DFT results

Formula	Symmetry	Functional	Remark	Result
YBi2O3Cl3	#12	r2SCAN+D4	-	magnetic moment 0.00 μB/formula unit
Rb2U3TcO12	R-3m	DFT-r2SCAN	-	magnetic moment 3.00 μB/formula unit
Be3Mn4Si3O12S	#218	DFT-r2SCAN	not the ground state	total magnetization per formula unit 20.00 μ_B
FeCoP	#62	DFT-PBE	-	magnetic moment per formula unit 1.92 μB
Dy6C3S2	C2/m	DFT-r2SCAN	4f moments left out; the magnetic order is undecided	total spin moment 0.87 μB per formula unit
Cr2Ru2C	#164	DFT-r2SCAN	-	magnetic moment per formula unit 0.00 μB
Ti2Pd2Au	#63	DFT-PBEsol	-	magnetic moment 0.00 μB per formula unit
Sr2HfTiN4	P4mm	DFT-r2SCAN	-	net moment per formula unit 0.00 μB
RuCu2	Fm-3m	DFT-r2SCAN	another spin order may be lower	total magnetic moment 1.94 μB/formula unit
Fe3PtPdNi	#6	DFT-PBEsol	another spin order may be lower	total spin moment 9.76 μB per formula unit
TiAl	#12	DFT-r2SCAN	the magnetic order is undecided	total magnetization per formula unit 0.00 μ_B
Au(O2)F4	#2	r2SCAN+rVV10	-	net moment per formula unit 1.00 μB